DFT results

optB88-vdW gives HfNi4Ga (Cmmm) a unit cell volume of 159.0 Å³, a number of formula units Z of 2 and a volume per atom of 13.25 Å³.
DFT-PBE predicts that Ge (Ia-3) has a unit cell volume (16 atoms) of 356.4 Å³.
HSE12s+SOC predicts that Al5BiAs2Se3 (Pmm2) has a unit cell volume of 282.3 Å³ and a number of formula units Z of 1.
DFT (r2SCAN) gives CsInO2 (R-3m) a unit cell volume (hexagonal axes) of 203.9 Å³ and a number of formula units Z of 3.